Calculated properties

When CaMnCoAs2 in Cm, #8 is calculated with DFT-r2SCAN (remark: metallic, and in good metals electrons carry most of the heat), the K/μ is 2.26, the P-wave velocity V_P is 4.21 km s⁻¹, the transverse sound velocity is 2.22 km s⁻¹, the Debye velocity is 2.49 km s⁻¹, the θ_Debye is 272 K and the lower limit of lattice thermal conductivity is 0.65 W/m-K.
We ran DFT-r2SCAN on LaZnIn in P6_3mc, #186 (remark: metallic, and in good metals electrons carry most of the heat) and found that its K/μ is 1.45, its P-wave velocity V_P is 4.10 km s⁻¹, its transverse sound velocity is 2.45 km s⁻¹, its Debye velocity is 2.72 km s⁻¹, its θ_Debye is 274 K and its lower limit of lattice thermal conductivity is 0.57 W/m-K.
When Sr3AsN in Pm-3m is calculated with r2SCAN+rVV10, the K/μ is 1.23, the P-wave velocity V_P is 5.00 km s⁻¹, the transverse sound velocity is 3.12 km s⁻¹, the Debye velocity is 3.44 km s⁻¹, the θ_Debye is 346 K and the lower limit of lattice thermal conductivity is 0.71 W/m-K.
When SrNiCoF6 in P-31c, #163 is calculated with r2SCAN+U, the K/μ is 2.83, the P-wave velocity V_P is 5.21 km s⁻¹, the transverse sound velocity is 2.55 km s⁻¹, the Debye velocity is 2.87 km s⁻¹, the θ_Debye is 353 K and the lower limit of lattice thermal conductivity is 0.98 W/m-K.
When PtRh2Te2 in Ibam is calculated with DFT-r2SCAN (remark: metallic, and in good metals electrons carry most of the heat), the K/μ is 3.15, the P-wave velocity V_P is 4.22 km s⁻¹, the transverse sound velocity is 1.99 km s⁻¹, the Debye velocity is 2.24 km s⁻¹, the θ_Debye is 251 K and the lower limit of lattice thermal conductivity is 0.65 W/m-K.
When K2SnP2O7 in P2_1/c, #14 is calculated with DFT-r2SCAN, the K/μ is 1.75, the P-wave velocity V_P is 4.18 km s⁻¹, the transverse sound velocity is 2.38 km s⁻¹, the Debye velocity is 2.64 km s⁻¹, the θ_Debye is 312 K and the lower limit of lattice thermal conductivity is 0.78 W/m-K.
We ran DFT-r2SCAN on BaCaIn2Sn2 in P-3m1 (remark: metallic, and in good metals electrons carry most of the heat) and found that its K/μ is 1.55, its P-wave velocity V_P is 3.54 km s⁻¹, its transverse sound velocity is 2.09 km s⁻¹, its Debye velocity is 2.31 km s⁻¹, its θ_Debye is 216 K and its lower limit of lattice thermal conductivity is 0.42 W/m-K.
We ran r2SCAN+rVV10 on BaAgNbS4 in P2_1/m, #11 and found that its K/μ is 2.33, its P-wave velocity V_P is 3.36 km s⁻¹, its transverse sound velocity is 1.76 km s⁻¹, its Debye velocity is 1.96 km s⁻¹, its θ_Debye is 199 K and its lower limit of lattice thermal conductivity is 0.44 W/m-K.
When Rh2Au3Zn4 in P-3m1, #164 is calculated with DFT-r2SCAN (remark: metallic, and in good metals electrons carry most of the heat), the K/μ is 3.18, the P-wave velocity V_P is 4.15 km s⁻¹, the transverse sound velocity is 1.95 km s⁻¹, the Debye velocity is 2.20 km s⁻¹, the θ_Debye is 267 K and the lower limit of lattice thermal conductivity is 0.74 W/m-K.
When Hf4RhIr3 in I4/mmm, #139 is calculated with DFT-r2SCAN (remark: metallic, and in good metals electrons carry most of the heat), the K/μ is 5.00, the P-wave velocity V_P is 3.81 km s⁻¹, the transverse sound velocity is 1.51 km s⁻¹, the Debye velocity is 1.71 km s⁻¹, the θ_Debye is 197 K and the lower limit of lattice thermal conductivity is 0.56 W/m-K.
We ran DFT-r2SCAN on Ti5CuGa3 in P6_3/mcm, #193 (remark: metallic, and in good metals electrons carry most of the heat) and found that its K/μ is 1.61, its P-wave velocity V_P is 6.12 km s⁻¹, its transverse sound velocity is 3.57 km s⁻¹, its Debye velocity is 3.96 km s⁻¹, its θ_Debye is 472 K and its lower limit of lattice thermal conductivity is 1.2 W/m-K.
We ran r2SCAN+rVV10 on NbS4 in C2/c, #15 and found that its K/μ is 2.09, its P-wave velocity V_P is 3.41 km s⁻¹, its transverse sound velocity is 1.84 km s⁻¹, its Debye velocity is 2.06 km s⁻¹, its θ_Debye is 217 K and its lower limit of lattice thermal conductivity is 0.50 W/m-K.
We ran DFT-r2SCAN on ScSeS in C2/m, #12 and found that its K/μ is 1.68, its P-wave velocity V_P is 4.68 km s⁻¹, its transverse sound velocity is 2.69 km s⁻¹, its Debye velocity is 2.99 km s⁻¹, its θ_Debye is 315 K and its lower limit of lattice thermal conductivity is 0.70 W/m-K.
We ran DFT-r2SCAN on AgGaGe2O6 in C2/c, #15 and found that its K/μ is 2.51, its P-wave velocity V_P is 4.26 km s⁻¹, its transverse sound velocity is 2.17 km s⁻¹, its Debye velocity is 2.43 km s⁻¹, its θ_Debye is 301 K and its lower limit of lattice thermal conductivity is 0.83 W/m-K.
We ran DFT-r2SCAN on Sc2Ir6B in Fm-3m, #225 (remark: metallic, and in good metals electrons carry most of the heat) and found that its K/μ is 1.89, its P-wave velocity V_P is 5.32 km s⁻¹, its transverse sound velocity is 2.97 km s⁻¹, its Debye velocity is 3.30 km s⁻¹, its θ_Debye is 405 K and its lower limit of lattice thermal conductivity is 1.1 W/m-K.
When CsGdMnSe3 in Cmcm, #63 is calculated with r2SCAN+rVV10, the K/μ is 1.53, the P-wave velocity V_P is 3.10 km s⁻¹, the transverse sound velocity is 1.83 km s⁻¹, the Debye velocity is 2.03 km s⁻¹, the θ_Debye is 193 K and the lower limit of lattice thermal conductivity is 0.38 W/m-K.
We ran DFT-r2SCAN on ErNiAl2 in Cmcm (remark: metallic, and in good metals electrons carry most of the heat) and found that its K/μ is 1.55, its P-wave velocity V_P is 5.31 km s⁻¹, its transverse sound velocity is 3.13 km s⁻¹, its Debye velocity is 3.47 km s⁻¹, its θ_Debye is 400 K and its lower limit of lattice thermal conductivity is 0.97 W/m-K.
When La2MnAl3 in R-3m, #166 is calculated with DFT-r2SCAN (remark: metallic, and in good metals electrons carry most of the heat), the K/μ is 1.40, the P-wave velocity V_P is 4.98 km s⁻¹, the transverse sound velocity is 3.01 km s⁻¹, the Debye velocity is 3.33 km s⁻¹, the θ_Debye is 352 K and the lower limit of lattice thermal conductivity is 0.77 W/m-K.
We ran r2SCAN+rVV10 on Ba2SeF2 in I4/mmm, #139 and found that its K/μ is 2.19, its P-wave velocity V_P is 3.81 km s⁻¹, its transverse sound velocity is 2.03 km s⁻¹, its Debye velocity is 2.26 km s⁻¹, its θ_Debye is 234 K and its lower limit of lattice thermal conductivity is 0.53 W/m-K.
When Mn3NiIr12 in P4/mmm is calculated with DFT-r2SCAN (remark: metallic, and in good metals electrons carry most of the heat), the K/μ is 1.73, the P-wave velocity V_P is 5.22 km s⁻¹, the transverse sound velocity is 2.98 km s⁻¹, the Debye velocity is 3.31 km s⁻¹, the θ_Debye is 411 K and the lower limit of lattice thermal conductivity is 1.1 W/m-K.
We ran DFT-r2SCAN on Na3Ga(PO4)2 in P-1, #2 and found that its K/μ is 1.81, its P-wave velocity V_P is 5.34 km s⁻¹, its transverse sound velocity is 3.01 km s⁻¹, its Debye velocity is 3.35 km s⁻¹, its θ_Debye is 434 K and its lower limit of lattice thermal conductivity is 1.2 W/m-K.
We ran DFT-r2SCAN on SrAg2RhF8 in P2/m, #10 (remark: metallic, and in good metals electrons carry most of the heat) and found that its K/μ is 2.80, its P-wave velocity V_P is 3.90 km s⁻¹, its transverse sound velocity is 1.92 km s⁻¹, its Debye velocity is 2.15 km s⁻¹, its θ_Debye is 265 K and its lower limit of lattice thermal conductivity is 0.73 W/m-K.
When Mg2NiIr3Sn4 in P-4m2, #115 is calculated with DFT-r2SCAN (remark: metallic, and in good metals electrons carry most of the heat), the K/μ is 6.82, the P-wave velocity V_P is 3.78 km s⁻¹, the transverse sound velocity is 1.32 km s⁻¹, the Debye velocity is 1.51 km s⁻¹, the θ_Debye is 165 K and the lower limit of lattice thermal conductivity is 0.49 W/m-K.
We ran DFT-r2SCAN on LaCoGa in P21/c (remark: metallic, and in good metals electrons carry most of the heat) and found that its K/μ is 2.39, its P-wave velocity V_P is 3.92 km s⁻¹, its transverse sound velocity is 2.03 km s⁻¹, its Debye velocity is 2.28 km s⁻¹, its θ_Debye is 247 K and its lower limit of lattice thermal conductivity is 0.59 W/m-K.
When V4GaPN2 in P-6m2, #187 is calculated with DFT-r2SCAN (remark: metallic, and in good metals electrons carry most of the heat), the K/μ is 1.64, the P-wave velocity V_P is 7.46 km s⁻¹, the transverse sound velocity is 4.33 km s⁻¹, the Debye velocity is 4.80 km s⁻¹, the θ_Debye is 636 K and the lower limit of lattice thermal conductivity is 1.8 W/m-K.
When Rb2NbSCl5 in I4mm, #107 is calculated with r2SCAN+rVV10, the K/μ is 1.95, the P-wave velocity V_P is 3.15 km s⁻¹, the transverse sound velocity is 1.74 km s⁻¹, the Debye velocity is 1.94 km s⁻¹, the θ_Debye is 191 K and the lower limit of lattice thermal conductivity is 0.41 W/m-K.
We ran r2SCAN+rVV10 on C12H15NO5 in P21 and found that its K/μ is 2.65, its P-wave velocity V_P is 3.79 km s⁻¹, its transverse sound velocity is 1.90 km s⁻¹, its Debye velocity is 2.13 km s⁻¹, its θ_Debye is 314 K and its lower limit of lattice thermal conductivity is 1.0 W/m-K.
When CoGaSn in I4/mmm is calculated with DFT-r2SCAN (remark: metallic, and in good metals electrons carry most of the heat), the K/μ is 1.86, the P-wave velocity V_P is 4.65 km s⁻¹, the transverse sound velocity is 2.60 km s⁻¹, the Debye velocity is 2.89 km s⁻¹, the θ_Debye is 342 K and the lower limit of lattice thermal conductivity is 0.86 W/m-K.
When SnTa3(PO4)6 in R3, #146 is calculated with DFT-r2SCAN, the K/μ is 1.57, the P-wave velocity V_P is 5.48 km s⁻¹, the transverse sound velocity is 3.21 km s⁻¹, the Debye velocity is 3.56 km s⁻¹, the θ_Debye is 437 K and the lower limit of lattice thermal conductivity is 1.1 W/m-K.
When BaZnSn in P4/nmm is calculated with DFT-r2SCAN (remark: metallic, and in good metals electrons carry most of the heat), the K/μ is 1.58, the P-wave velocity V_P is 3.29 km s⁻¹, the transverse sound velocity is 1.93 km s⁻¹, the Debye velocity is 2.14 km s⁻¹, the θ_Debye is 203 K and the lower limit of lattice thermal conductivity is 0.41 W/m-K.
When CaLaGaO4 in Pnma is calculated with DFT-r2SCAN, the K/μ is 2.55, the P-wave velocity V_P is 6.04 km s⁻¹, the transverse sound velocity is 3.06 km s⁻¹, the Debye velocity is 3.43 km s⁻¹, the θ_Debye is 410 K and the lower limit of lattice thermal conductivity is 1.1 W/m-K.
When ErCu(TeO3)2Br in P2_1/c, #14 is calculated with DFT-r2SCAN, the K/μ is 1.74, the P-wave velocity V_P is 3.99 km s⁻¹, the transverse sound velocity is 2.28 km s⁻¹, the Debye velocity is 2.53 km s⁻¹, the θ_Debye is 294 K and the lower limit of lattice thermal conductivity is 0.73 W/m-K.